Crystal, Space group, Case, Theory, Remark, Conduction-band effective mass [m0]
W2Se3Te, P2/m, "sheet, 1 layer", rVV10, -, 0.44
Ca₄SbTe₂Cl, "I4/mmm, no. 139", -, mBEEF, doubtful, 0.43
beta-BeO, -, uniaxial strain ε = -3% along [100], LDA (VWN), -, 0.62
K2H2Te, C2/c, -, PBEsol+D3(BJ), -, 0.47
Np₂YTl₃Te₆, "C2/m, no. 12", -, r2SCAN+rVV10, -, 0.72
GeSn2Se2Te, P3m1, -, r2SCAN meta-GGA, doubtful, 0.31
Zn2MnTe3, Cc, -, r2SCAN+rVV10, -, 1.40
Rb2SiSe3, C2/m, -, r2SCAN+rVV10, -, 0.91
LaOBr, P4/nmm, -, vdW-DF-cx, -, 0.97
RbCs₃H₄Se₄, "P1, no. 1", -, r2SCAN meta-GGA, -, 0.37
VBi₂Na₃Se₆, "C2/m, no. 12", -, r2SCAN+rVV10, -, 2.10
TlSmS2, R-3m, -, r2SCAN+rVV10, -, 0.86